Calculated properties

VHf2NbO8 (space group Cmm2) by GGA-PBEsol => volume of the conventional unit cell (Z = 2) 278.5 Å³
Ga1 Ge2 Ni2 Si1 (space group P1) by r²SCAN => volume of the conventional unit cell (Z = 2) 167.7 Å³
Ga4PBi2Sb (space group I-42m) by PET-MAD-S 1.6+D3(BJ) (machine-learned potential) => volume of the conventional unit cell 439.0 Å³, number of formula units Z 2, volume per atom 27.44 Å³
Cs2KCr3Te6 (space group C2/m) by r²SCAN => volume of the conventional unit cell (24 atoms) 769.6 Å³, volume per atom 32.06 Å³
Bi3 S1 Sc6 Te2 (space group C2/m) by HSE => volume of the conventional unit cell (Z = 2) 589.7 Å³
scheelite hafnium germanate by r²SCAN => volume of the conventional unit cell (24 atoms) 247.9 Å³, volume per atom 10.33 Å³
CaTiS3 (calcium titanium sulfide) (space group Pm-3m) by GGA-PBEsol => volume of the conventional unit cell (5 atoms) 102.4 Å³
Mn6 Mo2 Si3 W1 (space group C2/m) by GGA-PBEsol => volume of the conventional unit cell 282.6 Å³, number of formula units Z 2
Ag1 O6 Pt3 (space group Cmmm) by r²SCAN => volume of the conventional unit cell (Z = 2) 234.0 Å³, volume per atom 11.70 Å³
Al1 In2 N4 Sc1 (space group Pmmm) by r2SCAN+D3(BJ)-ATM => volume of the conventional unit cell 90.15 Å³, number of formula units Z 1
In2 Rh1 Sc3 (space group P4/mmm) by GGA-PBEsol => volume of the conventional unit cell 119.0 Å³, number of formula units Z 1
S4 Ti1 Zr1 (space group P-4m2) by r²SCAN => volume of the conventional unit cell 117.5 Å³, number of formula units Z 1
Au4 Ti1 (space group I4/m) by r²SCAN => volume of the conventional unit cell (Z = 2) 169.5 Å³
AsI3 (arsenous iodide) (space group P63) by r2SCAN+D4 => volume of the conventional unit cell 334.2 Å³, number of atoms in the cell 8
As1 O4 Sb1 (space group I41/a) by SevenNet-l3i5 (machine-learned potential) => volume of the conventional unit cell 302.3 Å³, number of atoms in the cell 24
Hg1 S2 Sn1 (space group P3m1) by r2SCAN+SOC (remark: doubtful: it relaxed to a cell whose proportions differ from the given one's by over 8%) => volume of the conventional unit cell 111.8 Å³, number of atoms in the cell 4
La3Ni2Au2 (space group P-1) by GGA-PBEsol => volume of the conventional unit cell 160.9 Å³, number of formula units Z 1, volume per atom 22.99 Å³
Cd1 Pb1 S1 Se3 Zn2 (space group Pmm2) by PET-OMAD-S (machine-learned potential) => volume of the conventional unit cell 210.5 Å³, number of atoms in the cell 8
In2Se (diindium selenide) (space group R-3m) by GGA-PBEsol => volume of the conventional unit cell (hexagonal axes) 473.5 Å³, number of formula units Z 6
As2 Sr1 V1 (space group I4/mmm) by PET-OMat-S (machine-learned potential) => volume of the conventional unit cell (16 atoms) 352.1 Å³
ScAu4Zn3 (space group P4/mmm) by PET-OMAD-S (machine-learned potential) => volume of the conventional unit cell (Z = 1) 129.5 Å³
ZnS (zinc monosulfide) (space group P3m1) by GGA-PBE => volume of the conventional unit cell (Z = 10) 403.7 Å³
Li3 Sb4 V2 (space group P63/mmc) by r²SCAN => volume of the conventional unit cell 363.2 Å³, number of atoms in the cell 18
Tm6Co2Sn (space group Immm) by GGA-PBE => volume of the conventional unit cell (36 atoms) 864.0 Å³
SrCaGe (space group Pnma) by r²SCAN => volume of the conventional unit cell 365.6 Å³, number of atoms in the cell 12
Ge1 O6 Te2 (space group P21/c) by SevenNet-0 (machine-learned potential) => volume of the conventional unit cell 281.6 Å³, number of atoms in the cell 18
As2 Cd1 La1 (space group P21/m) by r2SCAN+rVV10 => volume of the conventional unit cell 191.4 Å³, number of formula units Z 2
Sc3Ir2Sn3 (space group P-62m) by r²SCAN => volume of the conventional unit cell 158.2 Å³, number of formula units Z 1
Al5 Cu2 Ni2 Si3 (space group Fmm2) by r²SCAN => volume of the conventional unit cell 691.3 Å³, number of formula units Z 4
Cd1 Pb1 S2 (space group R3m) by LDA => volume of the conventional unit cell (hexagonal axes, 12 atoms) 337.8 Å³
Ru1 Sb3 Sr3 (space group P3m1) by r²SCAN => volume of the conventional unit cell (77 atoms) 2651 Å³
C2 Cu1 V5 (space group Immm) by PET-MAD-S 1.6 (machine-learned potential) => volume of the conventional unit cell 176.8 Å³, number of atoms in the cell 16